Computed values

crystal; symmetry; functional; cell volume [Å³]; number of formula units Z
BeMnSeTe; No. 156; GGA-PBEsol; 272.9; 3